Computed values

CaMg2SbAs (space group P3m1, #156) (at 300 K) was studied in r2SCAN+rVV10, where its cubic anharmonic force as a percentage of the harmonic force at classical thermal displacements equals 19, its four-phonon share of heat-carrying phonon scattering in per cent equals 5 and its coherences' conductivity κC as a percentage of total lattice thermal conductivity equals 2. Eu2(CN2)Cl2 (space group C2/m) (at 300 K) was studied in DFT-r2SCAN, where its cubic anharmonic force as a percentage of the harmonic force at classical thermal displacements equals 18, its four-phonon share of heat-carrying phonon scattering in per cent equals 10 and its coherences' conductivity κC as a percentage of total lattice thermal conductivity equals 3. GaAsO4 (space group C2221) (at 300 K) was studied in DFT-r2SCAN, where its cubic anharmonic force as a percentage of the harmonic force at classical thermal displacements equals 15. Within DFT-r2SCAN, cristobalite-type germanium(IV) oxide (space group P4_12_12, #92) (at 600 K) is found to have a cubic anharmonic force as a percentage of the harmonic force at classical thermal displacements of 21, a four-phonon share of heat-carrying phonon scattering in per cent of 49 and a coherences' conductivity κC as a percentage of total lattice thermal conductivity of 21. Ba4Bi2O (space group I4mm) (at 300 K) was studied in r2SCAN+rVV10, where its cubic anharmonic force as a percentage of the harmonic force at classical thermal displacements equals 19, its four-phonon share of heat-carrying phonon scattering in per cent equals 12 and its coherences' conductivity κC as a percentage of total lattice thermal conductivity equals 7. c-boron nitride (at 600 K) was studied in DFT-r2SCAN, where its cubic anharmonic force as a percentage of the harmonic force at classical thermal displacements equals 10, its four-phonon share of heat-carrying phonon scattering in per cent equals 6 and its coherences' conductivity κC as a percentage of total lattice thermal conductivity equals 0.00. PtS2 (space group R-3m) (at 300 K) was studied in r2SCAN+rVV10, where its cubic anharmonic force as a percentage of the harmonic force at classical thermal displacements equals 13, its four-phonon share of heat-carrying phonon scattering in per cent equals 5 and its coherences' conductivity κC as a percentage of total lattice thermal conductivity equals 0.00. Within r2SCAN+rVV10, rhombohedral BiI3 (space group R-3) (at 300 K) is found to have a cubic anharmonic force as a percentage of the harmonic force at classical thermal displacements of 24, a four-phonon share of heat-carrying phonon scattering in per cent of 14 and a coherences' conductivity κC as a percentage of total lattice thermal conductivity of 14. Y3(BO3)S3 (space group P-1, #2) (at 300 K) was studied in DFT-r2SCAN, where its cubic anharmonic force as a percentage of the harmonic force at classical thermal displacements equals 14, its four-phonon share of heat-carrying phonon scattering in per cent equals 6 and its coherences' conductivity κC as a percentage of total lattice thermal conductivity equals 11. Mg2Ge2As3P (space group C2, #5) (at 600 K) was studied in DFT-r2SCAN, where its cubic anharmonic force as a percentage of the harmonic force at classical thermal displacements equals 25, its four-phonon share of heat-carrying phonon scattering in per cent equals 14 and its coherences' conductivity κC as a percentage of total lattice thermal conductivity equals 2. Zn2Sn3O8 (space group P6_3mc, #186) (at 300 K) was studied in DFT-r2SCAN, where its cubic anharmonic force as a percentage of the harmonic force at classical thermal displacements equals 15, its four-phonon share of heat-carrying phonon scattering in per cent equals 6 and its coherences' conductivity κC as a percentage of total lattice thermal conductivity equals 5. Co2FeGa (space group Fm-3m, #225) (at 300 K) was studied in DFT-r2SCAN, where its cubic anharmonic force as a percentage of the harmonic force at classical thermal displacements equals 14, its four-phonon share of heat-carrying phonon scattering in per cent equals 13 and its coherences' conductivity κC as a percentage of total lattice thermal conductivity equals 1. Ta3B2 (space group P4/mbm, #127) (at 600 K) was studied in DFT-r2SCAN, where its cubic anharmonic force as a percentage of the harmonic force at classical thermal displacements equals 12, its four-phonon share of heat-carrying phonon scattering in per cent equals 24 and its coherences' conductivity κC as a percentage of total lattice thermal conductivity equals 0.00. Ca2AlVO5 (space group Cm) (at 600 K) was studied in r2SCAN+U, where its cubic anharmonic force as a percentage of the harmonic force at classical thermal displacements equals 21, its four-phonon share of heat-carrying phonon scattering in per cent equals 20 and its coherences' conductivity κC as a percentage of total lattice thermal conductivity equals 40. InSnTe (space group R-3m, #166) (at 300 K) was studied in r2SCAN+rVV10, where its cubic anharmonic force as a percentage of the harmonic force at classical thermal displacements equals 19, its four-phonon share of heat-carrying phonon scattering in per cent equals 16 and its coherences' conductivity κC as a percentage of total lattice thermal conductivity equals 1. NbNiGa (space group F-43m, #216) (at 600 K) was studied in DFT-r2SCAN, where its cubic anharmonic force as a percentage of the harmonic force at classical thermal displacements equals 17, its four-phonon share of heat-carrying phonon scattering in per cent equals 11 and its coherences' conductivity κC as a percentage of total lattice thermal conductivity equals 1.